Calculated properties

K12Fe24O41 (P2/m) was studied in r²SCAN+U (remark: the magnetic order is undecided), where its net magnetic moment equals 18.00 μB per formula unit.
Within r²SCAN, Gd3Pd2 (P21/c) is found to have a net magnetic moment of 0.00 μB per formula unit.
Within r²SCAN+rVV10, Ge3SbTe5 (P3m1) is found to have a net magnetic moment of 0.00 μB per formula unit.
Ca3SbI3 (Pm-3m) was studied in r²SCAN+rVV10, where its net magnetic moment equals 0.00 μB per formula unit.
V4CoRu3 (Im-3m) was studied in PBEsol (remark: another spin order may be lower), where its net magnetic moment equals 3.22 μB per formula unit.
MnNi12Ga3 (P4/mmm) was studied in r²SCAN, where its net magnetic moment equals 8.36 μB per formula unit.
Be23Si5N22 (Pmm2) was studied in r²SCAN, where its net magnetic moment equals 0.00 μB per formula unit.
TaNb2WSe8 (Imm2) was studied in vdW-DF-cx, where its net magnetic moment equals 0.00 μB per formula unit.
CrSCl (Pmmn) was studied in r²SCAN+rVV10 (remark: the magnetic order is undecided), where its net magnetic moment equals 3.0 μB per formula unit.
Mg4CdS5 (I4/m) was studied in r²SCAN, where its net magnetic moment equals 0.00 μB per formula unit.
Within r²SCAN+rVV10, Cs3TaS4 (I-43m) is found to have a net magnetic moment of 0.00 μB per formula unit.
Ba2CaRuO6 (Fm-3m) was studied in LDA (remark: not the ground state), where its net magnetic moment equals 0.80 μB per formula unit.